Simulation summary

| Crystal | Space group | Theory | Remark | Result |
|---|---|---|---|---|
| tetragonal Ba₃Cr₂S₆ | I4/mmm, tetragonal | optPBE-vdW | another spin order may be lower | total spin moment 6.00 μB/formula unit |
| tetragonal La₂ZnMo₃O₁₀ | I4̄m2, tetragonal | GGA-PBE | another spin order may be lower | magnetic moment per formula unit 1.42 μB |
| rhombohedral MgFe₃Rh₄ | R3̄m, rhombohedral | r²SCAN | - | total magnetic moment per formula unit 13.7 μB |
| α-tin monosulfide | - | r²SCAN+rVV10 | - | total magnetic moment per formula unit 0.00 μB |
| rhombohedral PdIn₂Se₄ | R3̄m, rhombohedral | r²SCAN+rVV10 | - | total magnetic moment 0.00 μB/formula unit |
| MnPdCo5Ni | Amm2 | r²SCAN | another spin order may be lower | total magnetic moment 13.98 μB per formula unit |
| Ti2Ga | P63/mmc | r²SCAN | - | magnetic moment per formula unit 0.74 μB |
| hexagonal Ta₃S₄ | P6₃/mmc, hexagonal | r²SCAN+rVV10 | - | magnetic moment per formula unit 0.00 μB |
| rhombohedral Hf₂FeN | R3̄m, rhombohedral | HSE | another spin order may be lower | magnetic moment per formula unit 1.6 μB |
| cubic Ba₂GdSbO₆ | Fm3̄m, cubic | PBEsol+U+SOC | other calculations of this phase find no net moment | total magnetic moment per formula unit 6.96 μB |
| orthorhombic Mg₂VPN₄ | Fmm2, orthorhombic | MS-B86bl | - | magnetic moment 0.00 μB per formula unit |
| monoclinic KMnW₂O₈ | C2/m, monoclinic | r²SCAN+U | - | total magnetic moment 0.00 μB/formula unit |